DFT results

LaNiSi [I41md] by SevenNet-0 (machine-learned potential) -> unit cell volume (12 atoms) 244.4 Å³